Computed values

Q: What does r²SCAN give for ZrTaNb14 in Cmmm, no. 65?
A: The hyperbolic bandwidth is 0.00 eV and the mean imaginary part of the interband dielectric function from 800 to 2500 nm is 26.

Q: What does r²SCAN give for YRh2Al3 in P6/mmm, no. 191?
A: The hyperbolic bandwidth is 0.00 eV and the mean imaginary part of the interband dielectric function from 800 to 2500 nm is 33.

Task: estimate the r²SCAN result for Zr4CoAu in P4/mcc, no. 124.
Answer: hyperbolic bandwidth 0.00 eV and mean imaginary part of the interband dielectric function from 800 to 2500 nm 61

Task: estimate the r²SCAN result for V4WMo4 in I4/mmm, no. 139.
Answer: hyperbolic bandwidth 0.00 eV and mean imaginary part of the interband dielectric function from 800 to 2500 nm 41

Task: estimate the r²SCAN result for La2Cu2In in Cmmm, no. 65.
Answer: hyperbolic bandwidth 0.00 eV and mean imaginary part of the interband dielectric function from 800 to 2500 nm 38

Task: estimate the r²SCAN result for Zr3IrPd in Cmcm, no. 63.
Answer: hyperbolic bandwidth 0.00 eV and mean imaginary part of the interband dielectric function from 800 to 2500 nm 53

Task: estimate the r²SCAN result for Sr2RhGa3 in P63/mmc.
Answer: hyperbolic bandwidth 0.00 eV and mean imaginary part of the interband dielectric function from 800 to 2500 nm 29

Q: What does r²SCAN give for Ba2Pt3ZnSi4 in P-4m2?
A: The hyperbolic bandwidth is 0.00 eV and the mean imaginary part of the interband dielectric function from 800 to 2500 nm is 30.

Q: What does r²SCAN give for SrAu2Ga in R-3m, no. 166?
A: The hyperbolic bandwidth is 0.00 eV and the mean imaginary part of the interband dielectric function from 800 to 2500 nm is 13.

Q: What does r²SCAN give for Sr3Cu4Ga4 in Immm, no. 71?
A: The hyperbolic bandwidth is 0.00 eV and the mean imaginary part of the interband dielectric function from 800 to 2500 nm is 37.

Q: What does r²SCAN give for ordered Mg2In2.5Ga0.5 in P-1, no. 2?
A: The hyperbolic bandwidth is 0.00 eV and the mean imaginary part of the interband dielectric function from 800 to 2500 nm is 70.

Task: estimate the r²SCAN result for YMg5Ag6 in P2/m, no. 10.
Answer: hyperbolic bandwidth 0.00 eV and mean imaginary part of the interband dielectric function from 800 to 2500 nm 53